First-principles data

[GGA-PBEsol] HgInAlTe4 (space group I-4): unit-cell volume = 457.6 Å³, number of atoms in the cell = 14
[HSE] SiGeSb (space group P-3m1): unit-cell volume (6 atoms) = 185.6 Å³
[r²SCAN] Zn2Hf5N4 (space group P63/mmc): unit-cell volume = 293.7 Å³, number of atoms in the cell = 22, volume per atom = 13.35 Å³
[r²SCAN] MgSc5Pt4 (space group P4/mmm): unit-cell volume (10 atoms) = 187.4 Å³
[PBE+D3] WOCl4 (space group I4) (remark: D3 may have made this false): unit-cell volume = 284.9 Å³, number of atoms in the cell = 12, volume per atom = 23.74 Å³
[r²SCAN] Ca2Pd4GeSb (space group Pmn21): unit-cell volume = 316.8 Å³, number of formula units Z = 2
[r2SCAN+U] Fe10OF19 (space group Amm2): unit-cell volume (Z = 2) = 724.8 Å³
[MS2] MgZrPdZn (space group F-43m): unit-cell volume (16 atoms) = 273.7 Å³
[rev-vdW-DF2] LuScN2 (space group P4/mmm): unit-cell volume (4 atoms) = 49.23 Å³
[GGA-PBE] KMgAs (space group P4/nmm): unit-cell volume (Z = 2) = 164.5 Å³
[GGA-PBEsol] Mg2Zn4S2Te3Se (space group C2): unit-cell volume = 604.6 Å³, number of formula units Z = 2
[GGA-PBEsol] cubic Laves phase SrPd2: unit-cell volume (Z = 8) = 470.3 Å³, volume per atom = 19.59 Å³
[GGA-PBEsol] LaBiIn2O6 (space group P-3m1): unit-cell volume = 153.0 Å³, number of formula units Z = 1, volume per atom = 15.30 Å³
[r²SCAN] Sc4FeRh3 (space group I4/mmm): unit-cell volume (Z = 2) = 257.9 Å³, volume per atom = 16.12 Å³
[EAM (force field)] NiCu2Al3 (space group Fmm2) (remark: doubtful: it relaxed to a cell whose proportions differ from the given one's by over 8%): unit-cell volume = 355.9 Å³, number of formula units Z = 4
[PET-OMAD-S (machine-learned potential)] InAlN2 (space group C2/m): unit-cell volume = 168.2 Å³, number of formula units Z = 4
[MACE-MPA-0 (machine-learned potential)] Sc2Pt8GaSb (space group R3m): unit-cell volume (hexagonal axes) = 644.8 Å³, number of formula units Z = 3
[PET-OMat-S (machine-learned potential)] TiNbMo2O6 (space group R3) (remark: doubtful: it relaxed to a cell whose proportions differ from the given one's by over 8%): unit-cell volume (hexagonal axes, Z = 3) = 353.8 Å³
[GGA-PBEsol] MgCuZn2O4 (space group Pm): unit-cell volume = 93.90 Å³, number of atoms in the cell = 8, volume per atom = 11.74 Å³
[PET-OMat-S (machine-learned potential)] W5MoN6 (space group P-6m2): unit-cell volume = 124.1 Å³, number of atoms in the cell = 12
[r²SCAN] HfMoSi2C4 (space group P3m1): unit-cell volume (Z = 1) = 98.69 Å³, volume per atom = 12.34 Å³
[r²SCAN] HfTi2SiO8 (space group Pmmn): unit-cell volume (24 atoms) = 245.8 Å³
[GGA-PBEsol] fcc Au: unit-cell volume (4 atoms) = 67.94 Å³
[r²SCAN] MgCu2In (space group Fm-3m): unit-cell volume (16 atoms) = 249.6 Å³, volume per atom = 15.60 Å³
[LDA] PbGe3 (space group C2/m): unit-cell volume (Z = 4) = 406.5 Å³
[r2SCAN+rVV10] Li2NiGe (space group F-43m): unit-cell volume = 191.2 Å³, number of formula units Z = 4
[r²SCAN] MgIn5O8 (space group F-43m): unit-cell volume (Z = 4) = 760.6 Å³
[GGA-PBEsol] KMgAsCl6 (space group P312): unit-cell volume (9 atoms) = 249.6 Å³
[r2SCAN+rVV10] Rb6ZnTe4 (space group P63mc): unit-cell volume = 934.3 Å³, number of atoms in the cell = 22
[r²SCAN] GaBSb2 (space group P-4m2): unit-cell volume = 92.56 Å³, number of atoms in the cell = 4, volume per atom = 23.14 Å³
[LDA] HfPd9Sn2 (space group P4/mmm): unit-cell volume = 183.0 Å³, number of atoms in the cell = 12, volume per atom = 15.25 Å³
[GGA-PBEsol] CaMnRuGe2 (space group I-4m2): unit-cell volume = 172.4 Å³, number of atoms in the cell = 10, volume per atom = 17.24 Å³